MgCd3S2Se2 in Fmm2, orthorhombic; HSE06 hybrid DFT; cell volume V 847.3 Å³; number of atoms in the cell 32
PdHg7 in Pmm2, orthorhombic; DFT (PBEsol); cell volume V 186.8 Å³; number of atoms in the cell 8
Zn4H2SCl4 in I41/amd, tetragonal; HSE06 hybrid DFT; cell volume V (44 atoms) 1041 Å³
BaSrAg2PAs in Imm2, orthorhombic; PET-OMat-S (machine-learned potential); cell volume V 629.2 Å³; number of formula units Z 4
WB4 in P63/mmc; r2SCAN0; cell volume V 81.50 Å³; number of formula units Z 2
NbO in Pm-3m; PET-OMat-S (machine-learned potential); cell volume V 77.42 Å³; number of atoms in the cell 6
AgHfZn4 in P6/mmm; r2SCAN meta-GGA; cell volume V 95.54 Å³; number of formula units Z 1
Li5AgCu in Imm2, orthorhombic; DFT (PBEsol); cell volume V 214.5 Å³; number of formula units Z 2; volume per atom 15.32 Å³